First-principles data

Formula; Space group; Case; Theory; Result
In2SnO5; #63; (001) facet, 15.7 Å thick; DFT-LDA; E_vac − E_CBM 5.48 eV
Zn3WN4; Pmn21; N on Zn's site, site 4b at 0.25 0.33 0.5; HSE06 hybrid DFT; "E(0/1-) - E_VBM 1.51 eV; E_CBM - E(0/1-) 2.34 eV; E(1-/2-) - E_VBM 2.32 eV; E_CBM - E(1-/2-) 1.53 eV; E(2-/3-) - E_VBM 3.22 eV; E_CBM - E(2-/3-) 0.63 eV"
MgZrBi; #129; -; PBEsol + spin-orbit coupling; maximum phonon energy 30 meV
LiMnI4; #10; -; r²SCAN+U+rVV10; magnetization M 0.67 μB/atom